{"formula": "WScN3", "sg": "#11", "xc": "r²SCAN with HSE06 band edges", "p-type limit of EF − EV [eV]": 1.16, "n-type Fermi-level limit below the conduction band edge [eV]": -0.22}
{"formula": "BaMgC2O6", "sg": "#148", "xc": "r²SCAN with HSE06 band edges", "remark": "only lower bounds", "p-type limit of EF − EV [eV]": 0.49, "n-type Fermi-level limit below the conduction band edge [eV]": 2.15}
{"formula": "cubic BAs", "sg": "#216", "xc": "r²SCAN with HSE06 band edges", "p-type limit of EF − EV [eV]": -0.98, "n-type Fermi-level limit below the conduction band edge [eV]": -0.20}
{"formula": "SrB2S4", "sg": "#14", "xc": "r²SCAN with HSE06 band edges", "p-type limit of EF − EV [eV]": 0.14, "n-type Fermi-level limit below the conduction band edge [eV]": 1.64}
{"formula": "CdMgSi2P4", "sg": "#82", "xc": "r²SCAN with HSE06 band edges", "p-type limit of EF − EV [eV]": 0.23, "n-type Fermi-level limit below the conduction band edge [eV]": -0.20}
{"formula": "MgHg3Te4", "sg": "P-43m", "xc": "r²SCAN+rVV10 with HSE06 band edges", "p-type limit of EF − EV [eV]": -0.04, "n-type Fermi-level limit below the conduction band edge [eV]": -0.28}